{"compound": "CaBiCuS3", "space_group": "P2_1/m", "method": "r²SCAN shifted to the HSE06 gap + SOC", "long-wavelength refractive index": 2.93, "high-frequency dielectric constant ε_∞": 8.56, "refractive index at a wavelength of 589 nm": 3.42, "long-wavelength Δn": 0.165, "birefringence at a wavelength of 589 nm": 0.350, "photon energy hν at the 1 per micron onset of direct absorption [eV]": 1.59}